First-principles data

formula & symmetry & theory & formation energy [eV/atom] \\
\hline
ZnHfAs$_2$ & R$\bar{3}$m & PBEsol & -0.38 \\